Computed values

ThWB<sub>4</sub> in #65; SevenNet-0 (machine-learned potential); unit cell volume (24 atoms): 274.7 Å³; volume per atom: 11.45 Å³